DFT results

Within r²SCAN, ZrCo₄Zn (space group F-43m, cubic) is found to have an interband ε2 (3 eV) of 16 and an interband ε2 (5 eV) of 9.6.

Within r²SCAN, Y₃Mg₄Ni₄ (space group Immm, orthorhombic) is found to have an interband ε2 (0.5 eV) of 89, an interband ε2 (0.75 eV) of 66, an interband ε2 (1 eV) of 41, an interband ε2 (1.25 eV) of 30, an interband ε2 (1.5 eV) of 27 and an interband ε2 (2 eV) of 16.

Within r²SCAN, Ba₂CaPt₇B₂ (space group R-3m, rhombohedral) is found to have an interband ε2 (3 eV) of 11 and an interband ε2 (5 eV) of 6.7.

VCrB (space group Pnma, orthorhombic) was studied in r²SCAN, where its interband ε2 (3 eV) equals 26 and its interband ε2 (5 eV) equals 11.